DFT results

TiNbVB₆ [No. 187] was studied in r²SCAN, where its unit-cell volume equals 76.86 Å³ and its number of formula units Z equals 1. Within GGA-PBE, Zr₃Fe₈Al [No. 160] is found to have a unit-cell volume (hexagonal axes) of 500.8 Å³ and a number of atoms in the cell of 36. RuRh [No. 164] was studied in GGA-PBEsol, where its unit-cell volume (4 atoms) equals 53.73 Å³ and its volume per atom equals 13.43 Å³. Within SevenNet-l3i5 (machine-learned potential), antiperovskite Y₃AlC is found to have a unit-cell volume of 117.1 Å³, a number of formula units Z of 1 and a volume per atom of 23.43 Å³. CsCl-type RuAl was studied in GGA-PBE, where its unit-cell volume (2 atoms) equals 27.10 Å³. Cd2HgZnSe3S [Pmm2] was studied in Stillinger-Weber (force field), where its unit-cell volume equals 205.5 Å³, its number of formula units Z equals 1 and its volume per atom equals 25.69 Å³. chalcopyrite AgAlSe₂ was studied in GGA-PBEsol, where its unit-cell volume (Z = 4) equals 385.2 Å³. La4PtPd3 [Pmm2] was studied in r²SCAN, where its unit-cell volume equals 204.2 Å³ and its number of formula units Z equals 1. Within HSE, LaCo₂Si₂ [No. 69] is found to have a unit-cell volume of 315.1 Å³ and a number of atoms in the cell of 20. Within r²SCAN, YPdAuAg [No. 119] is found to have a unit-cell volume of 150.5 Å³ and a number of formula units Z of 2. Within GGA-PBEsol, Ta₅WCo₆ [No. 71] is found to have a unit-cell volume of 326.4 Å³ and a number of atoms in the cell of 24. Li₆LaAs₃ [No. 166] was studied in HSE, where its unit-cell volume (hexagonal axes, 30 atoms) equals 513.6 Å³. In₅Te₆Cl₃ [No. 6] was studied in r2SCAN+rVV10, where its unit-cell volume (14 atoms) equals 521.4 Å³. Nb₄Se₇S [No. 160] was studied in HSE06+D3(BJ), where its unit-cell volume (hexagonal axes) equals 723.0 Å³ and its number of atoms in the cell equals 36. La₃LuCu₄O₄ [No. 107] was studied in r²SCAN, where its unit-cell volume equals 452.4 Å³, its number of atoms in the cell equals 24 and its volume per atom equals 18.85 Å³. Cs4PrAc3O8 [R-3m] was studied in r²SCAN, where its unit-cell volume (hexagonal axes) equals 1073 Å³ and its number of atoms in the cell equals 48.